The (100) surface of TiMo (Cmmm) (11.1 Å film) was studied in PW91 (remark: doubtful: it includes the strain energy of another functional's geometry), where its surface energy σ equals 2.43 J m⁻². Within HSE06, hexagonal KGe3NbO9 (P-6c2) is found to have a computed lowest direct bandgap of 5.24 eV. orthorhombic Cs2VF6 (Cmcm) was studied in r2SCAN+U (remark: the magnetic order is undecided), where its magnetization M equals 0.11 μB/atom. trigonal CsCu3O2 (P-3m1) was studied in r2SCAN, of the electrons alone, at long wavelengths, where its refractive index equals 2.120 and its birefringence equals 0.557.